First-principles data

compound & space group & theory & remark & total magnetic moment [μB/formula unit] \\
\hline
Co1 Ni4 Pd1 & P4mm, no. 99 & DFT (LDA) & another spin order may be lower & 4.40 \\
D03-ordered triiron aluminide & - & DFT (PBEsol) & - & 5.83 \\
FeVSi2O6 & Pna21 & r2SCAN+U & - & 0.00 \\
In2 O2 Ti1 & C2/m, no. 12 & DFT (r2SCAN) & the magnetic order is undecided & 0.48 \\
Ba3 Mn2 O9 Ru1 & R3m, no. 160 & r2SCAN+U & - & 0.00 \\
NaCo3Se6 & P-31m & DFT (PBEsol) & - & 0.00 \\
Mg3 O13 Sn5 & P1̄, no. 2 & BEEF-vdW & - & 0.00 \\
L12 NiPt3 & Pm-3m & DFT (r2SCAN) & - & 0.00 \\